Computed values

DFT (r2SCAN) gives Ni$_{7}$Si$_{3}$ (C2/m) a formation energy of -0.46 eV per atom.
DFT (r2SCAN) gives Hf$_{2}$OSe (P6$_{3}$/mmc) a density of 12.30 g/cm³, a mean distance to the nearest neighbour of 2.438 Å, a lattice constant a of 3.223 Å, a lattice constant c of 13.56 Å and a mean distance from the O site to its 6 nearest neighbours of 2.351 Å.
r2SCAN with HSE06 band edges gives Br on the Se site (Br$_{Se}$) in TlPt$_{2}$Se$_{3}$ (P$\bar{3}$m1) (remark: further charges may be stable) a unpaired electrons (charge +1) of 0.00 and a unpaired electrons (charge 0) of 1.
r2SCAN0 predicts that dysprosium titanate (Dy$_{2}$Ti$_{2}$O$_{7}$) (Fd$\bar{3}$m) has a static dielectric constant of 83.8.
r2SCAN with spin–orbit coupling gives K$_{2}$Ca$_{2}$PoO$_{6}$ (C2/m) a valence spin splitting of 0.00 meV, a valence spin splitting coefficient α of 0.00 eV Å, a conduction spin splitting of 0.00 meV and a conduction spin splitting coefficient α of 0.00 eV Å.
r2SCAN+rVV10 with HSE06 band edges predicts that NdRhO$_{3}$(100) with a Pt(110) overlayer (remark: this method failed a lab check: a barrier's change between two metals on one substrate; 4f levels left out) has an electron barrier of 1.22 eV and a hole barrier of 1.04 eV.
DFT (r2SCAN) gives YRh$_{2}$Si$_{2}$ (I4/mmm) an interband ε2 (0.5 eV) of 43, an interband ε2 (0.75 eV) of 38, an interband ε2 (1 eV) of 36, an interband ε2 (1.25 eV) of 24, an interband ε2 (1.5 eV) of 21 and an interband ε2 (2 eV) of 17.
DFT (r2SCAN) gives a neutral Sr-site vacancy (V$_{Sr}$) in Ba$_{2}$SrIrO$_{6}$ (C2/m) (Sr-rich limit) a unrelaxed formation energy of 8.27 eV.
DFT (r2SCAN) predicts that ScRh$_{4}$Zn$_{8}$ (I4/mmm) has an interband ε2 (0.5 eV) of 78, an interband ε2 (0.75 eV) of 28, an interband ε2 (1 eV) of 23, an interband ε2 (1.25 eV) of 17, an interband ε2 (1.5 eV) of 12 and an interband ε2 (2 eV) of 9.8.
SCAN predicts that RuBi$_{2}$ (C2/m) has a calculated band gap of 0.00 eV.
DFT (r2SCAN) gives the (100) face of perovskite neodymium gallate a surface energy of 1.40 J/m².
DFT (r2SCAN) gives Sr$_{2}$Pd$_{2}$Ge (C2/c) a unscreened plasma energy of free electrons of 2.68 eV, a least unscreened plasma energy over polarisations of 2.18 eV, a lowest plasmon of 11.07 eV, a plasmonic quality −ε1/ε2 at 633 nm of 0.13, a sunlight absorbed by an opaque piece of 47 % and a daylight through a 10 nm film of 35 %.